| Formula | Space group | Functional | Unit cell volume (hexagonal axes, Z = 6) [Å³] |
|---|---|---|---|
| geikielite (MgTiO3) | R-3 | DFT (PBE) | 315.7 |